Nb₃ReS₆Se₂ (Imm2, orthorhombic) was studied in PBEsol+DMFT, where its electronic heat capacity coefficient γ equals 14.45 mJ/(mol K²).

Within r2SCAN meta-GGA, SrAlSiN3 (P21) is found to have an isochoric heat capacity (50 K) of 11.4 J/(mol K), an isochoric heat capacity (100 K) of 33.0 J/(mol K), an isochoric heat capacity (200 K) of 72.0 J/(mol K), an isochoric heat capacity (298 K) of 97.8 J/(mol K), an isochoric heat capacity (600 K) of 131.4 J/(mol K) and an isochoric heat capacity (1000 K) of 142.2 J/(mol K).

Within harmonic phonons in HSE06 (as a correction to r2SCAN's), aluminium orthovanadate (AlVO4) (Cmcm, orthorhombic) is found to have a vibrational entropy at 298 K by HSE06 of 82.8 J/(mol K), a harmonic heat capacity at 298 K by HSE06 of 100.8 J/(mol K), a ratio of the lowest phonon gap's upper edge to its lower (1 if there is no gap) by HSE06 of 1.06, a highest phonon at Γ without the LO shift by HSE06 of 1025 cm⁻¹, a most imaginary phonon (negative, or 0 if there is none) by HSE06 of 0 cm⁻¹ and a lowest optical phonon at Γ (negative if imaginary) by HSE06 of 190 cm⁻¹.

Pd2AgGe4 (R-3m) was studied in r2SCAN meta-GGA, where its energy above hull equals 176 meV/atom, its cohesive energy equals 3.86 eV/atom, its states at Fermi level equals 0.39 per eV per atom, its unenhanced Sommerfeld coefficient equals 6.37 mJ/(mol K²) and its density equals 7.92 g/cm³.

Within r2SCAN+rVV10, Ba₆Ga₂NF (Fm3̄m, cubic) is found to have an energy above hull of 32 meV/atom, a cohesive energy of 3.51 eV/atom, a states at Fermi level of 0.59 per eV per atom, an unenhanced Sommerfeld coefficient of 14.0 mJ/(mol K²) and a density of 5.07 g/cm³.

Y2MnPt3Si4 (P-4m2) was studied in r2SCAN meta-GGA, where its energy above hull equals 0.0 meV/atom, its cohesive energy equals 5.79 eV/atom, its states at Fermi level equals 0.26 per eV per atom, its unenhanced Sommerfeld coefficient equals 6.1 mJ/(mol K²), its density equals 9.05 g/cm³ and its formation energy with spin-orbit coupling equals -1.071 eV/atom.

Within r2SCAN meta-GGA, Mg2Ga9Sn (P4/mmm) is found to have an energy above hull of 126 meV/atom, a cohesive energy of 2.64 eV/atom, a states at Fermi level of 0.35 per eV per atom, an unenhanced Sommerfeld coefficient of 9.8 mJ/(mol K²), a density of 5.87 g/cm³ and a formation energy with spin-orbit coupling of 0.048 eV/atom.

Co₂NiIn₃ (I4/mmm, tetragonal) (I4/mmm-ordered, unlike-pair fraction 67%) was studied in PBEsol+DMFT, where its electronic heat capacity coefficient γ equals 24.120 mJ/(mol K²).

CaPdAl₆ (P4/mmm, tetragonal) was studied in r2SCAN meta-GGA, where its energy above hull equals 18 meV/atom, its cohesive energy equals 3.88 eV/atom, its states at Fermi level equals 0.28 per eV per atom, its unenhanced Sommerfeld coefficient equals 5.20 mJ/(mol K²) and its density equals 3.32 g/cm³.

Within DFT (PBEsol), In₃AlSb₄ (I4̄2m, tetragonal) is found to have a lowest optical phonon at the zone centre (negative if imaginary) of 39.46 cm⁻¹, a heat capacity at constant pressure at 300 K of 191.12 J/(mol K) and an entropy at 298.15 K of 334.56 J/(mol K).

Within r2SCAN+U, La₂NiFeO₆ (C2/m, monoclinic) is found to have an energy above hull of 11 meV/atom, a states at Fermi level of 0.12 per eV per atom, an unenhanced Sommerfeld coefficient of 2.7 mJ/(mol K²) and a density of 6.88 g/cm³.

YFeRu (Imma, orthorhombic) was studied in r2SCAN meta-GGA, where its energy above hull equals 3 meV/atom, its cohesive energy equals 5.24 eV/atom, its states at Fermi level equals 0.73 per eV per atom, its unenhanced Sommerfeld coefficient equals 5.13 mJ/(mol K²) and its density equals 7.87 g/cm³.

Within PBEsol+DMFT, YMn3Ni2 (P6/mmm) (remark: not the ground state) is found to have an electronic heat capacity coefficient γ of 77.04 mJ/(mol K²).

MgZrCu₂ (P6₃/mmc, hexagonal) was studied in r2SCAN meta-GGA, where its energy above hull equals 35 meV/atom, its cohesive energy equals 3.94 eV/atom, its states at Fermi level equals 0.52 per eV per atom, its unenhanced Sommerfeld coefficient equals 4.92 mJ/(mol K²) and its density equals 6.15 g/cm³.

Within r2SCAN meta-GGA, ScHf2Fe3 (P4/mmm) is found to have an energy above hull of 156 meV/atom, a cohesive energy of 5.16 eV/atom, a states at Fermi level of 0.34 per eV per atom, an unenhanced Sommerfeld coefficient of 4.86 mJ/(mol K²), a density of 10.45 g/cm³ and a formation energy with spin-orbit coupling of -0.047 eV/atom.

Mg₂ZnSb₂ (Ibam, orthorhombic) was studied in r2SCAN meta-GGA, where its energy above hull equals 62 meV/atom, its cohesive energy equals 2.30 eV/atom, its states at Fermi level equals 0.10 per eV per atom, its unenhanced Sommerfeld coefficient equals 1.15 mJ/(mol K²), its density equals 4.96 g/cm³ and its formation energy with spin-orbit coupling equals -0.301 eV/atom.